First-principles data

wurtzite GeC | r2SCAN | cell volume V 47.60 Å³ | number of formula units Z 2 | volume per atom 11.90 Å³
Pt-Pd compound PtPd in #141 | SOGGA | unit cell volume 116.4 Å³ | number of atoms in the cell 8